Formula & Space group & System & Functional & Phonon-limited resistivity at 77 K by Ziman's formula in r2SCAN, with any correction for spin-orbit coupling [μΩ cm] \\
\hline
Ta2N & Pnnm, no. 58 & spin-orbit: if heavy & the Boltzmann equation for a metal (r2SCAN, scaled by Ziman's formula, with PBEsol's spin-orbit correction) & 3.60 \\